Simulation summary

SnSc5S4 [I4/m]
functional: DFT-PBEsol
unit cell volume (Z = 2): 371.8 Å³
volume per atom: 18.59 Å³

PdTi6Sb2 [P-62m]
functional: DFT-r2SCAN
unit cell volume (Z = 1): 162.1 Å³

AgNCO [P2_1/m]
functional: HSE06+D3
unit cell volume: 128.1 Å³
number of formula units Z: 2

SnAlGa2 [R-3m]
functional: DFT-r2SCAN
unit cell volume (hexagonal axes, Z = 3): 241.1 Å³
volume per atom: 20.09 Å³

zeta′-SnAu5
functional: DFT-HSE06
unit cell volume (hexagonal axes): 331.3 Å³
number of atoms in the cell: 18

Nb4S3Se2Te3 [P3m1]
functional: rVV10
unit cell volume: 284.1 Å³
number of atoms in the cell: 12
volume per atom: 23.68 Å³

CsBaP [F-43m]
functional: BLYP
unit cell volume (Z = 4): 544.1 Å³
volume per atom: 45.34 Å³

Nb2Se3S [R3m]
functional: optB86b-vdW
unit cell volume (hexagonal axes): 380.5 Å³
number of formula units Z: 3
volume per atom: 21.14 Å³

InGa2AlSb4 [Pm]
functional: DFT-PBE
unit cell volume: 253.3 Å³
number of atoms in the cell: 8

NbAg24P7Se32 [Cm]
functional: r²SCANh
unit cell volume: 3178 Å³
number of formula units Z: 2
volume per atom: 24.83 Å³

TlCa5Ge2 [I4/mcm]
functional: DFT-r2SCAN
unit cell volume (Z = 4): 931.8 Å³

ordered In0.5Ga0.5Sb [P3m1]
functional: PET-OMat-S (machine-learned potential)
unit cell volume (4 atoms): 133.5 Å³

MgFeAlO4 [Imma]
functional: r²SCAN+U
unit cell volume (Z = 4): 277.2 Å³

Zr2ZnAgIn2 [P-6m2]
functional: DFT-r2SCAN
unit cell volume (Z = 1): 120.2 Å³
volume per atom: 20.04 Å³

InGaAsBi [I2_12_12_1]
functional: WC
unit cell volume (Z = 4): 475.3 Å³

CaPtSn [Pnma]
functional: DFT-r2SCAN
unit cell volume (Z = 4): 268.3 Å³
volume per atom: 22.36 Å³

TaSi3C4 [R3m]
functional: SevenNet-l3i5 (machine-learned potential)
unit cell volume (hexagonal axes): 273.8 Å³
number of formula units Z: 3

CrSi [P213]
functional: PET-OMat-S (machine-learned potential)
unit cell volume: 96.60 Å³
number of formula units Z: 4

spinel-type K2CdC4N4
functional: SCAN
unit cell volume (88 atoms): 2100 Å³

PdCa2Si2 [C2/m]
functional: DFT-r2SCAN
unit cell volume: 416.8 Å³
number of atoms in the cell: 20
volume per atom: 20.84 Å³

Rh [I4/mmm]
functional: vdW-DF3-opt1
unit cell volume (2 atoms): 28.10 Å³
volume per atom: 14.05 Å³

Cd4Te3Se [P-43m]
functional: DFT-r2SCAN
unit cell volume: 268.8 Å³
number of formula units Z: 1
volume per atom: 33.60 Å³

LuPbKF6 [Amm2]
functional: DFT-PBE
unit cell volume (36 atoms): 547.2 Å³
volume per atom: 15.20 Å³

IrRuS4 [P2_1/c]
functional: DFT-r2SCAN
unit cell volume (Z = 2): 182.1 Å³

AgMg3Ca4 [P4/mmm]
functional: DFT-r2SCAN
unit cell volume (Z = 1): 236.7 Å³

L11 CuNi
functional: revTPSS
unit cell volume (hexagonal axes, 6 atoms): 64.20 Å³
volume per atom: 10.70 Å³

Na2CO3 [P6_3/mcm]
functional: DFT-PBEsol
unit cell volume: 130.6 Å³
number of atoms in the cell: 12
volume per atom: 10.88 Å³

C8H20N2O10 [P2_1/c]
functional: r²SCAN+rVV10
unit cell volume: 655.2 Å³
number of formula units Z: 2

CsKIn2Cl6 [R3]
functional: MACE-MPA-0 (machine-learned potential)
unit cell volume (hexagonal axes): 1018 Å³
number of atoms in the cell: 30

ZrTiO4 [I4_1/a]
functional: SevenNet-l3i5 (machine-learned potential)
unit cell volume: 266.1 Å³
number of formula units Z: 4

TaBi2 [Pnma]
functional: PET-OMat-S (machine-learned potential)
unit cell volume: 301.5 Å³
number of atoms in the cell: 12

In3CuP2Te2 [P-4m2]
functional: DFT-r2SCAN
unit cell volume (Z = 1): 223.5 Å³